ZrTi2N3I3 [#59]
functional: r2SCAN+rVV10
unit cell volume (18 atoms): 396.2 Å³

BaZrSn2O7 [#74]
functional: rigid-ion Morse (force field)
conventional cell volume: 597.8 Å³
number of atoms in the cell: 44